First-principles data

Ba2PdAu7 (P-4m2) | r2SCAN meta-GGA | volume of the unit cell 236.2 Å³ | number of formula units Z 1
PdNiSi2 (P21/m) | SevenNet-l3i5 (machine-learned potential) | cell volume V (Z = 2) 109.4 Å³ | volume per atom 13.67 Å³